| Formula | Space group | Case | Functional | Result |
|---|---|---|---|---|
| orthorhombic Ca₂VO₄Cl | Pbcm, orthorhombic | H interstitial (Hᵢ) | r²SCAN with HSE06 band edges | number of unpaired electrons in the +1 charge state 0.00; number of unpaired electrons in the 0 charge state 1; number of unpaired electrons in the -1 charge state 0.00 |
| cubic MgCd₃S₄ | P4̄3m, cubic | S self-interstitial (Sᵢ) | r²SCAN+rVV10 with HSE06 band edges | number of unpaired electrons in the +2 charge state 0.00; number of unpaired electrons in the +1 charge state 1; number of unpaired electrons in the 0 charge state 0.00 |